First-principles data

Formula	Space group	Theory	Remark	Result
CdF₇TlZr	Cmcm, orthorhombic	r2SCAN meta-GGA	-	density ρ 5.58 g/cm³; decomposition energy (negative if stable) 2 meV/atom; crystal binding energy relative to isolated atoms 4.69 eV atom⁻¹
BGe₃V₂Zr₃	P6₃/mcm, hexagonal	r2SCAN meta-GGA	-	cell volume per atom 16.0 Å^3/atom
Ruddlesden-Popper HfO₄Sr₂	I4/mmm, tetragonal	G0W0 from r2SCAN	-	lowest direct r2SCAN+G0W0 bandgap 6.08 eV; minimum direct gap minus fundamental gap from G0W0 on top of r2SCAN 0.22 eV
Cl₅CsZn₂	P31m, trigonal	r2SCAN+rVV10	without LO-TO splitting	ω_max(Γ) 349 1/cm